Calculations on a carbon dopant on an arsenic site in chalcopyrite CdGeAs2 (under the most favorable growth conditions for the defect) with r²SCAN+rVV10 with HSE06 band edges yield an E_form (EF at midgap) of 2.50 eV.
With DFT-r2SCAN, we obtain for Mg3CuZn8 [R3m, no. 160] a Cu 3d electron count per atom (filled states) of 9.8, a normalized first moment of the occupied Cu 3d projected density of states about EF of -3.04 eV, a Zn 3d electron count per atom (filled states) of 10 and a normalized first moment of the occupied Zn 3d projected density of states about EF of -8.08 eV.
With DFT-r2SCAN, we obtain for YSc5Mg6 [Immm] a small-sphere absorption in water over the 400–700 nm range of 24 μm²/μm³ and a small-sphere absorption in water over the 700–1350 nm range of 6.7 μm²/μm³.
With DFT-r2SCAN, we obtain for K2ThCu2S4 [C2/m, no. 12] ((100) biaxial strain, ε∥ = +1.5%, ε⊥ = 0) an average nearest-neighbour interatomic distance of 2.599 Å, a shortest center-to-vertex distance in the K coordination polyhedron of 3.210 Å and a distance from K to its farthest first-shell neighbor of 3.773 Å.
With DFT-PBEsol, we obtain for Sr2CaTe3 [P-3m1, no. 164] a C13 of 26.63 GPa, a C33 of 58.95 GPa, a C44 of 31.06 GPa, a ν_VRH of 0.245, an aggregate compressional wave velocity VP of 3.752 km s⁻¹ and a vt (polycrystal) of 2.181 km s⁻¹.
With DFT-r2SCAN, we obtain for the ordered Rb0.5Li0.5NO3(211) surface [P-4m2, no. 115] (remark: perhaps lowered by a distortion) a surface formation energy of 0.10 J m⁻².
With MACE-MPA-0 (machine-learned potential), we obtain for ordered Mg0.2Zn0.8S0.6Se0.4 [R3m, no. 160] (remark: without LO-TO splitting) a highest Γ-point phonon frequency of 356 cm⁻¹.
Calculations on Fm-3m HoAs(100) on Fm-3m CaS(100) with r²SCAN+rVV10 (remark: this method failed a lab check: work of separation) yield an interface separation energy of 1.46 J m⁻².
With DFT-r2SCAN, we obtain for Er3Ni6Ga2 [Im-3m] an Er 5d electron count per atom (filled states) of 2.3, a normalized first moment of the occupied Er 5d projected density of states about EF of -2.53 eV, a Ni 3d electron count per atom (filled states) of 8.9, a normalized first moment of the occupied Ni 3d projected density of states about EF of -2.03 eV, a Ga 4s electron count per atom (filled states) of 1.2 and a normalized first moment of the occupied Ga 4s projected density of states about EF of -7.40 eV.
Calculations on K12SiTe3F10 [Im-3m, no. 229] with G0W0@r²SCAN yield a computed Eg,dir − Eg (G0W0, no excitonic effects) of 0.00 eV.
With DFT-r2SCAN, we obtain for SrZn2 [Imma, no. 74] a CIE L* of 84, a redness (a*) of -1, a colour coordinate b* of 1 and a chroma C* of 1.
With DFT-r2SCAN, we obtain for YPd5Al2 [I4/mmm, no. 139] an ωp of 4.10 eV, a Fermi velocity vF (rms) of 6.62 ×10⁵ m/s, a ρ0 × λ of 20.9 ×10⁻¹⁶ Ω m², a minimum plasma frequency of 3.20 eV, a maximum Drude plasma frequency of 4.48 eV and a best-axis ρλ of 17.4 ×10⁻¹⁶ Ω m².